DFT results

compound  space group  theory  remark  result
Ti-Fe-Ga compound TiFe4Ga3  Pmmm, no. 47  r2SCAN  -  energy above the convex hull 128 meV per atom; cohesion energy 4.10 eV/atom; DOS(EF) 0.46 per eV per atom; γ_band 8.72 mJ/(mol K²); density 7.48 g cm⁻³
Fe4Rh5Ir4  I4/m  r2SCAN  -  energy above the convex hull 63 meV per atom; cohesion energy 5.81 eV/atom; DOS(EF) 0.91 per eV per atom; γ_band 27.8 mJ/(mol K²); density 14.22 g cm⁻³; formation energy with SOC -0.094 eV/atom
amorphous Fe50B26Co24  -  r2SCAN  a learned potential made the glass  vibrational entropy S_vib at 300 K 2.84 k_B per atom; zero point energy EZP 53.0 meV per atom
glassy La23.4Si14.3Al2O47.7N12.7  -  r2SCAN+rVV10  a learned potential made the glass  vibrational entropy S_vib at 300 K 2.51 k_B per atom; zero point energy EZP 73.1 meV per atom
calcium antimonide CaSb  P63/mmc, no. 194  r2SCAN+rVV10  -  energy above the convex hull 0.0 meV per atom; cohesion energy 3.59 eV/atom; DOS(EF) 0.28 per eV per atom; γ_band 1.34 mJ/(mol K²); density 4.20 g cm⁻³; formation energy with SOC -1.088 eV/atom
Sc-Ni-Zn-Ga compound Sc4NiZnGa2  R-3m, no. 166  r2SCAN  -  energy above the convex hull 27 meV per atom; cohesion energy 4.05 eV/atom; DOS(EF) 0.47 per eV per atom; γ_band 8.88 mJ/(mol K²); density 5.16 g cm⁻³
La-Cu-Ag compound La8CuAg2  C2/m, no. 12  r2SCAN  -  energy above the convex hull 12 meV per atom; cohesion energy 3.85 eV/atom; DOS(EF) 0.91 per eV per atom; γ_band 23.8 mJ/(mol K²); density 6.79 g cm⁻³
Cu-Au compound Cu5Au4  I4/mmm, no. 139  r2SCAN  -  energy above the convex hull 9 meV per atom; cohesion energy 3.73 eV/atom; DOS(EF) 0.26 per eV per atom; γ_band 5.49 mJ/(mol K²); density 14.3 g cm⁻³; formation energy with SOC -0.054 eV/atom